At the r2SCAN meta-GGA level, trigonal O5P2 in P321 shows a unit cell volume (14 atoms) of 140.4 Å³ and a volume per atom of 10.03 Å³.

At the DFT (PBE) level, tetragonal K2LiInSb2 (potassium lithium indium antimonide) in P-4m2 shows a unit cell volume (6 atoms) of 193.4 Å³.

According to rVV10, MgWS4 in C2/c has a unit cell volume (24 atoms) of 532.7 Å³.

According to vdW-DF2, gamma-CsPbI3 in Pnma has a unit cell volume (Z = 4) of 1039 Å³.

According to DFT (PBE), rhombohedral HfTaC2 (hafnium tantalum carbide) in R-3m has a unit cell volume (hexagonal axes) of 141.7 Å³, a number of atoms in the cell of 12 and a volume per atom of 11.81 Å³.

According to r2SCAN meta-GGA, tetragonal BGeLiO4 in I-4 has a unit cell volume (Z = 2) of 139.7 Å³.

At the r2SCAN meta-GGA level, YAl2N3 in Immm shows a unit cell volume of 127.2 Å³ and a number of formula units Z of 2.

At the r2SCAN meta-GGA level, tetragonal Pd16AlBi7 intermetallic in I4mm shows a unit cell volume (Z = 2) of 871.7 Å³.

At the r2SCAN+rVV10 level, InPoI in P21/c shows a unit cell volume of 480.4 Å³ and a number of atoms in the cell of 12.

According to DFT-LDA, trigonal CaHfS3 (calcium hafnium sulfide) in P3m1 has a unit cell volume (5 atoms) of 102.7 Å³.

According to DFT (PBEsol), Sc2RhNi in P4/mmm has a unit cell volume of 62.87 Å³ and a number of atoms in the cell of 4.

At the r2SCAN meta-GGA level, rhombohedral PbSnS2 (lead tin sulfide) in R3m shows a unit cell volume (hexagonal axes, Z = 3) of 324.3 Å³.

According to r2SCAN meta-GGA, Co6PdPt in P63/mmc has a unit cell volume of 192.0 Å³ and a number of formula units Z of 2.

At the HSE12s level, Ta2NbMo6 in C2/m shows a unit cell volume (Z = 2) of 289.6 Å³.

According to r2SCAN meta-GGA, tetragonal MnGa2O4 (manganese gallium oxide) in I-4 has a unit cell volume (14 atoms) of 188.8 Å³.

At the SevenNet-l3i5 (machine-learned potential) level, Al3Ga2P3Sb2 in R3m shows a unit cell volume (hexagonal axes) of 722.3 Å³, a number of formula units Z of 3 and a volume per atom of 24.08 Å³.